Ba4PtAg (P4/mmm); r2SCAN; avg. Bader vol. (Ba) 35.6 Å^3; avg. Bader vol. (Pt) 48.8 Å^3; avg. Bader vol. (Ag) 52.0 Å^3
Mg₂ZrZn₉ (R3̄m, rhombohedral); r2SCAN; DOS(EF) 0.40 per eV per atom
YPt4Au (F-43m); r2SCAN; DOS(EF) 0.47 per eV per atom
chalcopyrite lithium aluminum ditelluride; r2SCAN+rVV10; incompressibility 32 GPa
Ba5AuBi2O (P4/mmm); r2SCAN+rVV10; ε2 at 0.5 eV excluding the intraband (Drude) term 2.7; ε2 at 0.75 eV excluding the intraband (Drude) term 0.87; ε2 at 1 eV excluding the intraband (Drude) term 1.4; ε2 at 1.25 eV excluding the intraband (Drude) term 5.2; ε2 at 1.5 eV excluding the intraband (Drude) term 6.6; ε2 at 2 eV excluding the intraband (Drude) term 7.2
RaSrCo₂O₆ (Amm2, orthorhombic); r2SCAN+U; VB1–VB2 splitting in the spin channel of the VBM 0.29 eV
Ag₂AsOF₅ (Imm2, orthorhombic); r2SCAN + SOC; VB spin splitting 37 meV; SOC-induced conduction-band spin splitting 0.00 meV
gadolinium metaborate (GdB₃O₆) (C2/c, monoclinic); r2SCAN; G-modulus 45.1 GPa; Young's modulus 122 GPa; transverse contraction ratio 0.35; ρ 4.84 g/cc; bulk modulus B 123 GPa; universal elastic anisotropy (AU) 13
1T-zirconium(IV) telluride; revTPSS; electronic density of states near the Fermi level (within about 0.4 eV) 0.324 states/eV per atom
Ta₆CrRu₅ (Cmmm, orthorhombic); r2SCAN; magnetization 0.063 T; spin polarisation P(EF) 36 %
Sr₂GaMoO₆ (P2₁/c, monoclinic); r2SCAN+U; me* along b 1.1 mₑ; conduction-band effective mass along a 1.3 mₑ; effective mass of electrons along the ab-plane normal 16 mₑ
SrLa₂Mn₃O₉ (P3̄m1, trigonal); r2SCAN+U; incompressibility 185 GPa
ZrFe₂Ge (Fm3̄m, cubic); TASK; directionally averaged hole effective mass (harmonic mean) 0.354 mₑ
Mg2SnS4 (Pnma), holes; HSE06 + SOC; Seebeck coefficient S at room temperature and doping concentration 1e+18 cm⁻³ 608 μV K⁻¹; Seebeck coefficient S at room temperature and doping concentration 1e+19 cm⁻³ 412 μV K⁻¹; Seebeck coefficient S at room temperature and doping concentration 1e+20 cm⁻³ 236 μV K⁻¹; Seebeck coefficient S at room temperature and doping concentration 1e+21 cm⁻³ 89 μV K⁻¹
Ti₂Al₂Hf₂C₅ (R3̄m, rhombohedral), neutral Hf-on-Al antisite defect (Hf_Al), 33-atom supercell, elemental reference states; PBEsol; formation energy 0.43 eV
Hf₂Ge (I4/mcm, tetragonal), +4.5% uniaxial strain parallel to [100]; HSE06; ΔE vs. the undeformed cell 24.66 meV atom⁻¹; applied uniaxial stress (σ > 0 for tension) 9.217 GPa